DFT results

r2SCAN predicts that hexagonal RuLa (P6₃/mmc) has an elastic constant (C11) of 109 GPa, an elastic constant (C12) of 75.5 GPa, an elastic constant (C13) of 58.2 GPa, an elastic constant (C33) of 228 GPa and an elastic constant (C44) of 16.2 GPa.
r2SCAN+U+rVV10 predicts that monoclinic CoSeO₃·H₂O (P2₁/c) has an elastic constant (C46) of 3.6 GPa.
r2SCAN gives orthorhombic Sn₂RhMg₃ (Immm) an elastic constant (C44) of 4.7 GPa, an elastic constant (C55) of 24.5 GPa and an elastic constant (C66) of 39.7 GPa.
r2SCAN gives orthorhombic AgCuSr₂ (Amm2) an elastic constant (C44) of 18.8 GPa, an elastic constant (C55) of 19.9 GPa and an elastic constant (C66) of 16.6 GPa.
r2SCAN gives orthorhombic Rh₃TiHf₂ (Immm) an elastic constant (C11) of 280 GPa, an elastic constant (C12) of 152 GPa, an elastic constant (C13) of 120 GPa, an elastic constant (C22) of 290 GPa, an elastic constant (C23) of 169 GPa and an elastic constant (C33) of 290 GPa.
r2SCAN predicts that tetragonal PtNiFe₂ (P4/mmm) has an elastic constant (C11) of 250 GPa, an elastic constant (C12) of 177 GPa, an elastic constant (C13) of 160 GPa, an elastic constant (C33) of 320 GPa, an elastic constant (C44) of 111 GPa and an elastic constant (C66) of 131 GPa.
r2SCAN predicts that monoclinic Sn₅Ga₂Y₄ (P2/m) has an elastic constant (C44) of 45.7 GPa, an elastic constant (C55) of 38.8 GPa, an elastic constant (C66) of 50.7 GPa, an elastic constant (C15) of -2.2 GPa, an elastic constant (C25) of 0.9 GPa and an elastic constant (C35) of 0.8 GPa.
r2SCAN gives monoclinic Rh₃Ru₂ (C2/m) an elastic constant (C11) of 545 GPa, an elastic constant (C12) of 210 GPa, an elastic constant (C13) of 155 GPa, an elastic constant (C22) of 498 GPa, an elastic constant (C23) of 208 GPa and an elastic constant (C33) of 542 GPa.